When Ba2TbOsO6 (Fm-3m) is calculated with DFT (r2SCAN), the distance to the next valence band of its spin is 0.33 eV.
When Ac$_2$ScVO$_6$ (P2$_1$/c) is calculated with r²SCAN+U, the distance to the next valence band of its spin is 0.01 eV.